Computed values

compound	symmetry	case	theory	remark	result	experiment
beta-silver vanadium trioxide	Cm	-	r2SCAN meta-GGA	-	formation energy -1.85 eV per atom	-
Hf4NbSn3	I4/mcm	-	r2SCAN meta-GGA	-	permittivity at 633 nm (ε1) 5.5; permittivity at 633 nm (ε2) 15	-
arsenic(II) sulfide	Pbcn	-	r²SCAN+rVV10 shifted to the HSE06 gap	-	refractive index at 589 nm (along a) 3.86; refractive index at 589 nm (along b) 3.24; refractive index at 589 nm (along c) 3.68	AsS (realgar, P21/c): refractive index 2.684 (at 589 nm, biaxial crystal), refractive index 2.6 (at 589 nm, single listed index)
Ba2Pt2Ge	C2/c	-	r2SCAN meta-GGA	-	volume 25.8 Å³ per atom	-
TlCo2CrCl8	R-3	-	r²SCAN+U+rVV10	-	electron density of states mass 4.4 m_e; effective density of conduction states at 300 K 2.3e+20 per cm³; distance to the next conduction band of its spin 0.04 eV; distance to the conduction bottom of the other spin 1.29 eV; hole mass 6.9 m_e; hole density of states mass 11 m_e	-
Ti2ZnN	P63/mmc	+2.4% uniaxial strain along [1-100]	DFT (PBEsol)	-	lowest optical phonon at the zone centre (negative if imaginary) 82.44 cm⁻¹	-
lanthanum hafnium oxide	P21	-	r²SCAN shifted to the HSE06 gap	-	refractive index at long wavelengths 2.02; electronic permittivity 4.08; refractive index at 589 nm 2.05; birefringence at long wavelengths 0.043; birefringence at 589 nm 0.045; Abbe number 43	-
Ca2ScBiO6	R-3	-	HSE06 hybrid DFT	-	calculated smallest direct gap 4.232 eV; hole mass (harmonic mean over directions) 1.210 m_e	-
Na3Cr2VO6	C2/m	-	r²SCAN+U	-	energy above hull 4 meV/atom; density 4.31 g/cm³	-
RbSn2(AsO4)3	R-3c	-	r2SCAN meta-GGA	has imaginary modes	most imaginary phonon frequency -83 cm-1; highest phonon frequency 1009 cm-1	-
gallium(III) arsenide	-	defect pair of an arsenic vacancy and a substitutional silicon impurity at the gallium site	r2SCAN meta-GGA	Si_Ga–v_As(-1) can rearrange into a lower defect; Si_Ga–v_As can rearrange into a lower defect	transition level above valence band (0/-1) 0.85 eV	-
In2BiSe	P-3m1	-	r²SCAN+rVV10	-	volume 33.7 Å³ per atom	-